Simulation summary

Compound & Space group & Functional & Result \\
\hline
CaY$_2$CuAu$_2$In$_3$ & Amm2, orthorhombic & DFT-r2SCAN & resistivity–mean free path product along the worst axis 29.9 ×10⁻¹⁶ Ω m² \\
LaMgIn$_2$Al & I$\bar{4}$m2, tetragonal & DFT-r2SCAN & unscreened Drude plasma energy 3.46 eV; minimum unscreened ħω_p over polarizations 3.25 eV; lowest bulk plasmon energy 11.90 eV; fraction of incident sunlight absorbed by an opaque specimen 41 %; daylight transmittance of a 10 nm film 18 %; spectral width of the hyperbolic regime 0.00 eV \\
In$_{0.6875}$Ga$_{0.3125}$As/In$_{0.8125}$Al$_{0.1875}$P heterojunction, (001) orientation, at the in-plane lattice constant of InP & - & HSE06 + spin-orbit coupling & band offset CBM(In$_{0.8125}$Al$_{0.1875}$P) − CBM(In$_{0.6875}$Ga$_{0.3125}$As) 0.659 eV; band offset VBM(In$_{0.6875}$Ga$_{0.3125}$As) − VBM(In$_{0.8125}$Al$_{0.1875}$P) 0.539 eV; computed E$_g$(In$_{0.6875}$Ga$_{0.3125}$As) 0.477 eV; computed E$_g$(In$_{0.8125}$Al$_{0.1875}$P) 1.676 eV \\
BaRh$_2$In$_2$ & P4/nmm, tetragonal & DFT-r2SCAN & Fermi-level DOS projected onto Ba 5d orbitals (per eV per Ba atom) 0.33; Fermi-level DOS projected onto Rh 4d orbitals (per eV per Rh atom) 0.40; Fermi-level DOS projected onto In 5s orbitals (per eV per In atom) 0.067; Fermi-level DOS projected onto In 5p orbitals (per eV per In atom) 0.40 \\